With r²SCAN+U+rVV10, we obtain for Na2PbNiCl6 [R3] an ab-plane hole mass of 2.3 m0 and a hole effective mass along [001] of 2.6 m0.
Calculations on Ba$_{3}$SrIn$_{4}$N$_{4}$ [I4mm, No. 107] with r2SCAN yield a ΔE$_{f}$ of -0.5 eV atom⁻¹.
With PBEsol, we obtain for Pt2B [P63/mmc] a density of 17.74 g/cc, a ΔE vs. competing phases of 31 meV atom⁻¹ and a Fermi-level density of states of 0.64 per eV per atom.
With PBEsol, we obtain for NdCd [Pm-3m] a density of electronic states g(E) within roughly 0.4 eV on either side of the Fermi level of 3.642 states/eV per atom, a DOS spin polarization near E$_{F}$ of 82.01 % and a highest spin moment of any atom of 3.263 Bohr magnetons.
With HSE06, we obtain for MgAuScO$_{3}$ [R-3m, No. 166] a theoretical energy band gap of 3.1 eV.
With r²SCAN+U+rVV10, we obtain for TiICl2 [P-1] a titanium electric field gradient (V$_{zz}$) of 5.44 ×10²¹ V/m², a η of the EFG at Ti of 0.05, a Ti quadrupolar coupling magnitude of 32.5 MHz, a highest-frequency Ti NQR line of 6.96 MHz, an iodine electric field gradient (V$_{zz}$) of -21.7 ×10²¹ V/m² and a η of the EFG at I of 0.47.
With LAK, we obtain for BeZnS2 [P-4m2] (+3% uniaxial strain along [001], other dimensions held) an E(ε) − E(0) of 5.528 meV atom⁻¹ and a longitudinal stress in uniaxial tension (+) or compression (−) of 3.968 GPa.
Calculations on EuMgGa$_{3}$ [I-4m2, No. 119] with r2SCAN yield a ⟨q$_{Bader}$⟩(Eu) of 1.28 e, a ⟨q$_{Bader}$⟩(Mg) of 1.49 e and a ⟨q$_{Bader}$⟩(Ga) of -0.92 e.
With r²SCAN+U shifted to the HSE06 gap, we obtain for V2O3F [C2] a long-wavelength refractive index of 2.49, an ε$_{∞}$ of 6.19, a n at 589 nm of 3.26, a static electronic birefringence of 0.233, a birefringence at 589 nm of 0.459 and an optical absorption edge at 1 μm⁻¹ (direct transitions only) of 2.06 eV.
With r2SCAN, we obtain for Ba$_{2}$Pd$_{4}$BiAs$_{3}$ [P-4m2, No. 115] a width of the hyperbolic frequency range of 0.00 eV and an average imaginary part of the interband relative permittivity (800–2500 nm) of 32.
With r²SCAN with spin–orbit coupling, we obtain for holes in Ba2YNbO6 [Fm-3m] a thermopower S with 1e+18 carriers/cm³ at 900 K of 854 uV/K, a thermopower S with 1e+19 carriers/cm³ at 900 K of 656 uV/K, a thermopower S with 1e+20 carriers/cm³ at 900 K of 458 uV/K and a thermopower S with 1e+21 carriers/cm³ at 900 K of 260 uV/K.
With r2SCAN, we obtain for IrPdP [P4/nmm, No. 129] a ΔE$_{f}$ of -0.5 eV atom⁻¹.